First-principles data

HSE06 predicts that a-Ge24Si14Sb17Te22.5Se22.5 (remark: a learned potential made the glass) has a calculated E_g (without band tails) of 1.527 eV.